At the r2SCAN meta-GGA level, the (10-10) K$_{3}$BaMn$_{6}$Ga$_{2}$As$_{8}$ surface (space group P-3m1, #164) shows a valence band maximum below the vacuum level of 3.1 eV.
According to r2SCAN meta-GGA, Zr6ZnGa5 (space group Immm) has a ħω_p of 4.88 eV, a √⟨v_F²⟩ of 5.14 ×10⁵ m/s, a ρ$_{0}$ × λ of 11.3 ×10⁻¹⁶ Ω m², a lowest plasma frequency ω$_{p}$ of 3.97 eV, a ħω_p (max) of 5.37 eV and a product of bulk resistivity and mean free path (ρ$_{0λ}$) along the optimal axis of 9.05 ×10⁻¹⁶ Ω m².
At the r²SCAN+rVV10 level, BiO(NO3) (space group Pcca) shows a distance to the convex hull of 0.0 meV/atom, an E$_{coh}$ of 3.94 eV/atom, a density of 6.50 g cm⁻³ and an energy of formation including the spin-orbit interaction of -0.731 eV/atom. Measurements on BiO(NO3) (phase not stated) find a density of 4.93 g/cm³ (298 K).
At the r²SCAN+rVV10 shifted to the HSE06 gap level, SeO$_{2}$ (space group Cc, #9) shows a refractive index in the long-wavelength limit of 1.95, an electronic dielectric constant of 3.79, a refractive index at 589 nm of 2.00, a zero-frequency electronic birefringence Δn(0) of 0.153, an optical birefringence at 589 nm of 0.175 and an Abbe coefficient of 25. Measurements on SeO2 (P42/mbc) find a refractive index of 1.76 (at 589 nm) and a size of the birefringence of 0.03 (at 589 nm).
At the PBE0 level, a Sn–Ti defect pair (SnGa–TiGa) in β-Ga$_{2}$O$_{3}$ shows a pair binding energy for Sn$_{Ga}^{•}$ + Ti$_{Ga}^{•}$ ⇌ (Sn$_{Ga}$–Ti$_{Ga}$)$^{••}$ (positive if bound) of -0.38 eV and a pair binding energy for Sn$_{Ga}^{•}$ + Ti$_{Ga}^{×}$ ⇌ (Sn$_{Ga}$–Ti$_{Ga}$)$^{•}$ (positive if bound) of 0.01 eV.
According to r2SCAN meta-GGA, the Ca-Pd-Al compound CaPdAl (space group P-62m, #189) has a ħω_p of 4.48 eV, a √⟨v_F²⟩ of 6.16 ×10⁵ m/s, a ρ$_{0}$ × λ of 16.3 ×10⁻¹⁶ Ω m², a lowest plasma frequency ω$_{p}$ of 3.48 eV, a ħω_p (max) of 4.91 eV and a product of bulk resistivity and mean free path (ρ$_{0λ}$) along the optimal axis of 14.8 ×10⁻¹⁶ Ω m².
According to r²SCAN+rVV10, the (001) surface of Cu2CdGeTe2Se2 (space group C2) (ending in half a plane of Cd over Te, from the bulk band edges) has a valence band maximum below the vacuum level of 4.8 eV.
At the vdW-DF3-opt1 level, Sr$_{2}$AuAs (strontium gold arsenide) (space group R3m, #160) shows a calculated direct gap E$_{g}$,dir of 0.361 eV.